Computed values

r²SCAN gives Pt5 Rh6 V1 (Cmmm) a reflectance (λ = 450 nm) of 75 %, a reflectance (λ = 550 nm) of 78 %, a reflectance (λ = 633 nm) of 79 % and a reflectance (λ = 650 nm) of 79 %.
r²SCAN gives Ge1 La1 Pt2 Sb1 (P21/m) a reflectance (λ = 450 nm) of 45 %, a reflectance (λ = 550 nm) of 43 %, a reflectance (λ = 633 nm) of 46 % and a reflectance (λ = 650 nm) of 46 %.